Within r2SCAN+rVV10, δ-HfN is found to have a weighted surface energy of the Wulff shape of 2.13 J/m^2, a fraction of the Wulff shape covered by the predominant {hkl} family of 61 %, a flatness of the Wulff polyhedron of 1, an equilibrium crystal shape (ECS) elongation of 1, a sphericity Ψ of the equilibrium particle shape of 0.89 and an energy of formation for a particle 5 nanometres in size of -1.763 eV/atom. Within r2SCAN+rVV10, ThOTe (space group P4/nmm) is found to have a weighted surface energy of the Wulff shape of 0.58 J/m^2, a fraction of the Wulff shape covered by the predominant {hkl} family of 62 %, a flatness of the Wulff polyhedron of 3.52, an equilibrium crystal shape (ECS) elongation of 1, a sphericity Ψ of the equilibrium particle shape of 0.72 and an energy of formation for a particle 5 nanometres in size of -2.803 eV/atom. MnRu6Si5 (space group P-3m1) was studied in r2SCAN, where its weighted surface energy of the Wulff shape equals 2.02 J/m^2, its flatness of the Wulff polyhedron equals 1, its equilibrium crystal shape (ECS) elongation equals 1.01, its sphericity Ψ of the equilibrium particle shape equals 0.91 and its energy of formation for a particle 5 nanometres in size equals -0.431 eV/atom. HfTa2C3 (space group P-3m1) was studied in r2SCAN, where its weighted surface energy of the Wulff shape equals 1.79 J/m^2, its fraction of the Wulff shape covered by the predominant {hkl} family equals 100 %, its flatness of the Wulff polyhedron equals 1, its equilibrium crystal shape (ECS) elongation equals 1, its sphericity Ψ of the equilibrium particle shape equals 0.81 and its energy of formation for a particle 5 nanometres in size equals -0.661 eV/atom.